First-principles data

Compound & Symmetry & Theory & Magnetic moment per atom [μ_B/atom] \\
\hline
tetragonal AgNi$_{3}$Rh$_{2}$Al$_{2}$ & No. 115 & DFT-PBEsol & 0.10 \\